First-principles data

Ca2ScInS4 (Cmmm) / r²SCAN+rVV10 / unit cell volume: 363.7 Å³ / number of atoms in the cell: 16 / volume per atom: 22.73 Å³
Nb1 Ta2 W3 (Cmmm, No. 65) / PBEsol / unit cell volume (Z = 2): 197.8 Å³ / volume per atom: 16.48 Å³
F6 H6 Li2 O1 (P2₁/c, No. 14) / r²SCAN+rVV10 / conventional cell volume: 459.6 Å³ / number of atoms in the cell: 60
Ge2 Ni3 Zr1 (P6₃/mmc, No. 194) / MACE-MPA-0 (machine-learned potential) / cell volume: 165.7 Å³ / number of atoms in the cell: 12 / volume per atom: 13.81 Å³
NaOH·3H₂O (P6₃, No. 173) / r²SCAN+rVV10 / unit cell volume (Z = 2): 194.9 Å³
Fe3NiAsP (Pmc21) / PBE / cell volume: 142.1 Å³ / number of formula units Z: 2 / volume per atom: 11.84 Å³
Pd1 Rh5 (P4/mmm, No. 123) / r²SCAN / cell volume (Z = 1): 83.52 Å³
V12Ga2SiGe (Fm-3) / r²SCAN / unit-cell volume (64 atoms): 850.7 Å³
Al3 Au4 (I4/mmm, No. 139) / r²SCAN+SOC / unit cell volume: 228.9 Å³ / number of formula units Z: 2 / volume per atom: 16.35 Å³
Mn3Ni3Sn2 (Amm2) / PBEsol / cell volume (Z = 2): 209.3 Å³
monoclinic zirconium(IV) oxide (P2₁/c, No. 14) / PBEsol / volume of the unit cell: 139.6 Å³ / number of formula units Z: 4
Cl6 Mo1 Pb1 (C2/c, No. 15) / r²SCAN+U+rVV10 / cell volume V (32 atoms): 819.5 Å³
As3 Nb4 Sb3 Ta2 (Cm, No. 8) / PET-OMAD-S (machine-learned potential) / unit cell volume (24 atoms): 455.5 Å³ / volume per atom: 18.98 Å³
Cl1 In1 Sb2 Se4 (P1̄, No. 2) / PET-OMAD-S (machine-learned potential) / unit cell volume: 196.6 Å³ / number of formula units Z: 1
TiNi4Al3 (I4/mmm) / PBEsol / unit cell volume (16 atoms): 193.1 Å³
Cl5 H4 K1 (I4̄2m, No. 121) / r²SCAN+rVV10 / cell volume V: 463.0 Å³ / number of atoms in the cell: 20 / volume per atom: 23.15 Å³